BaIr2O5 [P-1] was studied in r²SCANh, where its magnetic moment equals 0.00 μB/formula unit.
Zr2Ti2C3 [No. 166] was studied in r²SCAN (remark: the magnetic order is undecided), where its total magnetic moment equals 0.00 μB/formula unit.
CoPtCu6 [P-6m2] was studied in GGA-PBEsol (remark: another spin order may be lower), where its net magnetic moment equals 1.46 μB/formula unit.
VNiSi [No. 216] was studied in GGA-PBEsol (remark: another spin order may be lower), where its M_tot per f.u. equals 0.87 μB.
CaSc2Hf2N5 [No. 12] was studied in r²SCAN, where its total magnetic moment equals 0.00 μB per formula unit.
Within r²SCAN, LiMg4CoF12 [P21] is found to have a net magnetic moment of 0.00 μB per formula unit.
Cd2SI2 [P3m1] was studied in r²SCAN+D3, where its total magnetic moment per formula unit equals 0.00 μB.
Within HSE, LiVN2 [No. 33] is found to have a total magnetic moment of 0.00 μB/formula unit.
Within vdW-DF3-opt2, SnSe [I4/m] is found to have a net moment of 0.00 μB/formula unit.
nitrogen monoxide [No. 63] was studied in r²SCAN+D4, where its magnetic moment equals 0.00 μB/formula unit.
Within r²SCAN, chalcostibite copper antimony disulfide is found to have a net moment of 0.00 μB/formula unit.
Within r²SCAN, La2Mg3N4 [No. 164] is found to have a total magnetic moment of 0.00 μB per formula unit.
Within r²SCAN, diiron phosphide [No. 189] is found to have a total spin moment per formula unit of 3.14 μB.
Within DFT-LDA, NaLiBaGa2O2N2 [No. 10] is found to have a magnetic moment of 0.00 μB/formula unit.
Within GGA-PBEsol, Fe2PtNi [No. 47] is found to have a magnetic moment of 6.53 μB per formula unit.
Tl2GeSe3 [No. 2] was studied in r²SCAN, where its net moment per formula unit equals 0.00 μB.
Within r²SCAN+rVV10, Rb2ReBr2Cl4 [No. 139] is found to have a magnetic moment per formula unit of 0.00 μB.
Within r²SCAN, ZrMn6Ge6 [No. 191] is found to have a magnetic moment of 0.00 μB per formula unit.
Cu2FeGeS4 [No. 42] was studied in GGA-PBE, where its total spin moment equals 0.00 μB per formula unit.
HfSe2I2 [No. 12] was studied in HSE06+D3, where its total magnetization equals 0.00 μB per formula unit.
Within r²SCAN+rVV10, SrEu2SbI3 [P4/mmm] is found to have a magnetic moment of 14.0 μB/formula unit.
Within r²SCAN, monoclinic cobalt diarsenide is found to have a magnetic moment per formula unit of 0.00 μB.
Within r²SCAN+U, kagome-staircase manganese orthovanadate (remark: the magnetic order is undecided) is found to have a net magnetic moment of 0.00 μB per formula unit.
Within r²SCAN+D4, hexagonal bromide of Millon's base is found to have a magnetic moment of 0.00 μB/formula unit.